- CaGe₂S₂ [R-3m, no. 166]: r²SCAN+rVV10 formation energy from the elements -1.10 eV/atom
- MgCd₂ZnSe₄ (magnesium cadmium zinc selenide) [P-42m, no. 111]: DFT (PBEsol) formation energy from the elements -0.74 eV/atom
- CsTlSe (cesium thallium selenide) [P4/nmm, no. 129]: DFT-LDA formation energy from the elements -0.71 eV/atom
- Hf4ZrTiN2 [Cmmm], 2 + 2 superlattice: OFR2 (remark: doubtful: it includes the strain energy of another functional's geometry) formation energy from the elements -1.00 eV/atom
- Cs₂NaHgF₆ (cesium sodium mercury fluoride) [Fm-3m, no. 225]: r2SCAN meta-GGA formation energy from the elements -2.36 eV/atom
- FeIn₂TeO₈ [Cmmm, no. 65]: r²SCAN+U formation energy from the elements -1.49 eV/atom
- Ga₄N₂PAs [P3m1, no. 156], P3m1 configuration, 10% heteroatomic pairs: GAM (remark: doubtful: it includes the strain energy of another functional's geometry) formation energy from the elements 0.01 eV/atom
- ScMgPdIn [F-43m]: r2SCAN meta-GGA formation energy from the elements -0.57 eV/atom
- MgZn3S2Se2 [C2]: PBEsol+D3(BJ) (remark: doubtful: it includes the strain energy of another functional's geometry) formation energy from the elements -0.87 eV/atom
- Sr₃NiO₄ (strontium nickel oxide) [Pnma, no. 62]: r²SCAN+rVV10 formation energy from the elements -2.49 eV/atom
- Na2Mg2PBi [P4mm]: vdW-DF3-opt1 (remark: doubtful: it includes the strain energy of another functional's geometry) formation energy from the elements -0.51 eV/atom
- WSeF2 [P2/m]: r²SCAN+U+rVV10 formation energy from the elements -1.44 eV/atom
- Mn-Ni compound MnNi [P4/mmm, no. 123]: HSE06 hybrid DFT formation energy from the elements -0.43 eV/atom
- Pr₂ZrS₅ (praseodymium zirconium sulfide) [Pnma, no. 62]: r2SCAN meta-GGA formation energy from the elements -2.21 eV/atom
- Gd₂B₅ (gadolinium boride) [P2₁/c, no. 14]: r2SCAN meta-GGA formation energy from the elements -0.62 eV/atom
- Mn₃CoB₄ (manganese cobalt boride) [Cmc2₁, no. 36]: r2SCAN meta-GGA formation energy from the elements -0.39 eV/atom
- Hf-Rh-In compound Hf₂Rh₃In₂ [R-3m, no. 166]: r2SCAN meta-GGA formation energy from the elements -0.81 eV/atom
- Li-Fe-Ga compound LiFe₆Ga₆ [Immm, no. 71]: r2SCAN meta-GGA formation energy from the elements -0.18 eV/atom
- Zr2PTe [P63/mmc]: r2SCAN meta-GGA formation energy from the elements -1.37 eV/atom
- V2Ru2Ge [I4/mmm]: r2SCAN meta-GGA formation energy from the elements -0.35 eV/atom
- MnNi6Be3Si2 [P4/mmm]: r2SCAN meta-GGA formation energy from the elements -0.39 eV/atom
- NbRuSb half-Heusler: r2SCAN meta-GGA formation energy from the elements -0.53 eV/atom
- Cu₂InAlSe₂S₂ [P1, no. 1]: r2SCAN meta-GGA formation energy from the elements -0.72 eV/atom
- Bi₂S (bismuth sulfide) [P-3m1, no. 164]: r²SCAN+rVV10 formation energy from the elements -0.20 eV/atom